Calculated properties

r2SCAN gives Pd5Pt6Zn (Immm, no. 71) a convex hull distance ΔE_hull of 7 meV per atom, a cohesive energy of 4.82 eV atom⁻¹, an electronic density of states at the Fermi level N(E_F) of 1.47 per eV per atom, a γ_bare of 41.5 mJ/(mol K²), a ρ of 16.38 g/cc and a SOC-corrected formation energy of -0.149 eV atom⁻¹.

r2SCAN gives Ca5Si7 (P-62m) a convex hull distance ΔE_hull of 27 meV per atom, a cohesive energy of 4.09 eV atom⁻¹, an electronic density of states at the Fermi level N(E_F) of 0.25 per eV per atom, a γ_bare of 7.0 mJ/(mol K²) and a ρ of 2.45 g/cc.

PBEsol+DMFT gives Sc2TiC2 (C2/m, no. 12) a γ of 5.255 mJ/(mol K²).

r2SCAN gives FeCo7 (P4/mmm, no. 123) a convex hull distance ΔE_hull of 45 meV per atom, a cohesive energy of 4.73 eV atom⁻¹, an electronic density of states at the Fermi level N(E_F) of 0.54 per eV per atom, a γ_bare of 10.16 mJ/(mol K²) and a ρ of 8.88 g/cc.